When Au3 Ge4 In1 La2 in P-4m2, tetragonal is calculated with r2SCAN meta-GGA, the occupation n_4p per Ge atom is 2.9 and the normalized first moment of the occupied Ge 4p projected density of states about EF is -3.73 eV.
We ran r2SCAN meta-GGA on Co1 Ni2 Sb1 in P4/mmm, tetragonal and found that its occupation n_5p per Sb atom is 3.6 and its normalized first moment of the occupied Sb 5p projected density of states about EF is -5.25 eV.
We ran r2SCAN+U+rVV10 on Cr1 I3 Rb1 in C2/c, monoclinic and found that its occupation n_4p per Rb atom is 6.0, its band center ε_4p − E_VBM of occupied Rb states is -11.16 eV, its occupation n_3d per Cr atom is 4.7, its band center ε_3d − E_VBM of occupied Cr states is -1.98 eV, its occupation n_5p per I atom is 5.5 and its band center ε_5p − E_VBM of occupied I states is -2.50 eV.
We ran r2SCAN meta-GGA on Ag1 Au2 Y1 in Fm-3m, cubic and found that its occupation n_4d per Y atom is 2.2, its normalized first moment of the occupied Y 4d projected density of states about EF is -3.08 eV, its occupation n_4d per Ag atom is 9.8, its normalized first moment of the occupied Ag 4d projected density of states about EF is -4.71 eV, its occupation n_5d per Au atom is 9.7 and its normalized first moment of the occupied Au 5d projected density of states about EF is -4.77 eV.
We ran r2SCAN meta-GGA on Cl1 Lu1 O4 W1 in P-1, triclinic and found that its occupation n_5d per Lu atom is 1.1, its band center ε_5d − E_VBM of occupied Lu states is -3.21 eV, its occupation n_4f per Lu atom is 14, its band center ε_4f − E_VBM of occupied Lu states is -2.40 eV, its occupation n_5d per W atom is 3.1 and its band center ε_5d − E_VBM of occupied W states is -4.49 eV.
When La2 Mn1 S6 Ti1 in P2_1/c, monoclinic is calculated with r2SCAN meta-GGA, the occupation n_5d per La atom is 1.7, the occupation n_4f per La atom is 0.2, the band center ε_4f − E_VBM of occupied La states is -1.94 eV, the occupation n_3d per Mn atom is 5.3, the band center ε_3d − E_VBM of occupied Mn states is -2.83 eV and the occupation n_3d per Ti atom is 2.6.
When Ca2 S4 Si1 in P2_1/m, monoclinic is calculated with r2SCAN meta-GGA, the occupation n_3p per Si atom is 2.3, the occupation n_3p per S atom is 5.0 and the band center ε_3p − E_VBM of occupied S states is -2.16 eV.
When K2 O9 P2 W1 in C2/c, monoclinic is calculated with r2SCAN meta-GGA, the occupation n_3p per K atom is 6.0, the band center ε_3p − E_VBM of occupied K states is -10.53 eV, the occupation n_5d per W atom is 3.1, the band center ε_5d − E_VBM of occupied W states is -3.65 eV, the occupation n_3p per P atom is 1.1 and the band center ε_3p − E_VBM of occupied P states is -5.00 eV.
We ran r2SCAN meta-GGA on Au4 Ga1 Mg2 Sn1 in R-3m, rhombohedral and found that its occupation n_5d per Au atom is 9.7, its normalized first moment of the occupied Au 5d projected density of states about EF is -5.20 eV, its occupation n_4s per Ga atom is 1.5, its normalized first moment of the occupied Ga 4s projected density of states about EF is -6.65 eV, its occupation n_4p per Ga atom is 2.8 and its normalized first moment of the occupied Ga 4p projected density of states about EF is -4.18 eV.
When Cu1 Hf1 Pt1 in I4mm, tetragonal is calculated with r2SCAN meta-GGA, the occupation n_5d per Hf atom is 3.1, the normalized first moment of the occupied Hf 5d projected density of states about EF is -3.24 eV, the occupation n_5d per Pt atom is 8.9, the normalized first moment of the occupied Pt 5d projected density of states about EF is -3.95 eV, the occupation n_3d per Cu atom is 9.7 and the normalized first moment of the occupied Cu 3d projected density of states about EF is -3.35 eV.
When Au1 Ba2 Se5 Sn1 in Cmc2_1, orthorhombic is calculated with r2SCAN+rVV10, the occupation n_5p per Ba atom is 6.0, the normalized first moment of the occupied Ba 5p projected density of states about EF is -12.47 eV, the occupation n_5d per Au atom is 9.5, the normalized first moment of the occupied Au 5d projected density of states about EF is -3.82 eV, the occupation n_5s per Sn atom is 1.3 and the normalized first moment of the occupied Sn 5s projected density of states about EF is -7.62 eV.
We ran r2SCAN meta-GGA on Al1 Zn1 Zr2 in Cmmm, orthorhombic and found that its occupation n_4d per Zr atom is 3.3, its normalized first moment of the occupied Zr 4d projected density of states about EF is -1.68 eV, its occupation n_3d per Zn atom is 9.9, its normalized first moment of the occupied Zn 3d projected density of states about EF is -7.21 eV, its occupation n_3p per Al atom is 2.4 and its normalized first moment of the occupied Al 3p projected density of states about EF is -2.55 eV.